With r2SCAN meta-GGA, we obtain for MgCo2 (Fd-3m) (spins parallel) a volume of 13.4 Å³/atom.
Calculations on orthorhombic MoO3(100) on top of hexagonal GaN(11-20) with r2SCAN+rVV10 with HSE06 band edges yield a valence offset (film less substrate) of -1.85 eV and a conduction offset (film less substrate) of -1.84 eV.
Calculations on K2Dy4Cu4S9 (C2/m) with r2SCAN shifted to the HSE06 gap (remark: 4f levels left out) yield a theoretical onset above band gap of 1.11 eV, an onset of direct absorption at 10 per μm of 3.37 eV, a direct absorption at 589 nm of 0.20 per μm and an efficiency of an ideal solar cell 0.5 μm thick by direct absorption of 8.7 %.
Calculations on SrRh3O6 (Pnma) with r2SCAN meta-GGA yield a bulk modulus of 179 GPa.
With r2SCAN meta-GGA, we obtain for Ge4S3Te (Amm2) a density of 4.704 g/cm³, a mean distance to the nearest neighbour of 2.541 Å, a lattice constant a of 3.806 Å, a lattice constant b of 11.24 Å and a mean distance from the Ge site to its 6 nearest neighbours of 2.861 Å.
With HSE06 hybrid DFT, we obtain for Ba2Rh3O8 (C2/m) a sizes of the largest moments within atomic spheres (Rh) of 0.51 μB and a sizes of the largest moments within atomic spheres (O) of 0.17 μB.
With HSE06+SOC, we obtain for electrons in KYTe2 (R-3m) a Seebeck coefficient at 300 K (doping 1e+18 per cm³) of -530 μV/K, a Seebeck coefficient at 300 K (doping 1e+19 per cm³) of -333 μV/K, a Seebeck coefficient at 300 K (doping 1e+20 per cm³) of -151 μV/K and a Seebeck coefficient at 300 K (doping 1e+21 per cm³) of -42 μV/K.
Calculations on electrons as charge carriers in chalcopyrite BeGeP2 with r2SCAN+SOC (remark: The undoped crystal's own electrons and holes change the coefficient by 10 μV/K or more up to 10¹⁸ per cm³ at 900 K, and the second set's often at heavier doping and lower temperature too. Those values hang on the gap, and on giving electrons and holes the same relaxation time. r2SCAN usually makes a gap too narrow. HSE06 gives these bands a gap of 1.58 eV) yield a Seebeck coefficient at 300 K (doping 1e+18 per cm³) of -430 μV/K, a Seebeck coefficient at 300 K (doping 1e+19 per cm³) of -240 μV/K, a Seebeck coefficient at 300 K (doping 1e+20 per cm³) of -94 μV/K and a Seebeck coefficient at 300 K (doping 1e+21 per cm³) of -37 μV/K.
Calculations on Sc2Hf2N3 (C2/m) with r2SCAN meta-GGA (remark: metallic, and in good metals electrons carry most of the heat) yield a bulk over shear modulus of 1.45, a longitudinal sound speed of 6.45 km/s, a transverse sound speed of 3.87 km/s, a mean sound speed of 4.28 km/s, a Debye temperature of 539 K and a minimum lattice thermal conductivity of 1.4 W/(m K).
Calculations on a random alloy of Ag0.9Cu0.1AlO2 (R-3m) with r2SCAN meta-GGA yield a volume of 10.9 Å³/atom.
Calculations on ZrRuRhIn (F-43m) with r2SCAN meta-GGA yield a states at the Fermi level per eV per atom of its element (Zr 4d) of 0.066, a states at the Fermi level per eV per atom of its element (Ru 4d) of 0.15, a states at the Fermi level per eV per atom of its element (Rh 4d) of 0.11, a states at the Fermi level per eV per atom of its element (In 5s) of 0.00 and a states at the Fermi level per eV per atom of its element (In 5p) of 0.030.
Calculations on Mn3Cr3O8 (C2/m) with r2SCAN+U yield a highest phonon frequency of 680 cm-1, a highest longitudinal phonon frequency at gamma of 680 cm-1, a mean phonon frequency of 382 cm-1, a Debye temperature of the mean phonon frequency of 732 K, a widest phonon gap of 0 cm-1 and a zero point energy of 71.0 meV/atom.
With PET-OMat-S (machine-learned potential), we obtain for HfGaAs (P4/nmm) a volume of 19.1 Å³/atom.
With r2SCAN meta-GGA, we obtain for MgHf3Zn4 (Pmmm) a formation energy of -0.19 eV/atom.
Calculations on a Cu_{Ag} center in AgCu2PS4 (I-42m) (defect formation energy minimized over growth conditions) with r2SCAN with HSE06 band edges yield a formation energy with Fermi level at valence band top (charge +2) of 0.92 eV, a formation energy with Fermi level at valence band top (charge +1) of 0.43 eV, a formation energy with Fermi level at valence band top (charge 0) of 0.21 eV, a formation energy with Fermi level at valence band top (charge -1) of 2.83 eV and a formation energy with Fermi level at valence band top (charge -2) of 4.95 eV.
With r2SCAN meta-GGA, we obtain for Ni13Pt2 (P-1) a net magnetic moment of 0.70 μB/atom.